formula & symmetry & system & theory & remark & result \\
\hline
Hf4GeSe5 & C2/m & - & r2SCAN & - & ρλ product along the least favorable axis 71.0 ×10⁻¹⁶ Ω m² \\
Mn2Nb2O7 & C2/m & (021) surface, ending in O over O & r2SCAN+U & - & energy of occupied surface states above the valence band maximum 0.59 eV; directionally averaged tensile surface stress -0.3 N/m \\
Na2ZnGe2S6 & Cc & at a temperature of 300 K & r2SCAN & - & median phonon MFP for thermal transport 16 nm; median speed of heat-carrying phonons 2.1 km s⁻¹; median heat-carrier lifetime 6.6 ps \\
TiTa3O6 & R-3 & (10-11) face, O-terminated, with O and Ta beneath, from the bulk band edges & r2SCAN+U & - & surface electron affinity (EA) 3.72 eV \\
PtSeS on Mo0.25W0.75Te2 & - & - & r2SCAN+rVV10 & - & interlayer binding energy 16.13 meV/Å²; interlayer distance 3.58 angstrom; interface dipole 0.227 eV \\
Cs3TbAc2Se6 & C2/m & - & r2SCAN+rVV10 & - & electron density-of-states effective mass 1.1 m₀; effective density of states at the conduction band edge at 300 K 3.1e+19 per cm³; energy separation between the two lowest conduction bands 0.36 eV; effective mass of holes 1.2 m₀; mdh* 2.2 m₀; VB effective density of states at 300 K 8.2e+19 per cm³ \\
MgHgSe2 & Pna21 & - & r2SCAN+rVV10 & without LO-TO splitting & top zone-centre optical mode 293 cm^-1 \\
Li2Fe3(P2O7)2 & P2_1/c & - & HSE06 & - & calculated minimum direct band gap 4.00 eV \\
MgMnB14 & Imma & - & r2SCAN & - & number of 3d electrons per manganese atom in filled states 5.5; centre of gravity of the occupied Mn 3d states with respect to the top of the valence band -3.28 eV; number of 2p electrons per boron atom in filled states 2.5; centre of gravity of the occupied B 2p states with respect to the top of the valence band -5.97 eV \\
LiGe2N3 & Cmc2_1 & electron carriers & r2SCAN with spin–orbit coupling & - & Seebeck coefficient α for a doping density of 1e+18/cm³ at 600 K -436 μV/K; Seebeck coefficient α for a doping density of 1e+19/cm³ at 600 K -243 μV/K; Seebeck coefficient α for a doping density of 1e+20/cm³ at 600 K -88 μV/K \\
C11H10Cl2CuIN2S2 & P-1 & - & r2SCAN+rVV10 & - & formation enthalpy -0.05 eV atom⁻¹ \\
NaPtPS4 & I4/mcm & under 1.5 GPa pressure & PBEsol & - & calculated electronic band gap 1.25 eV \\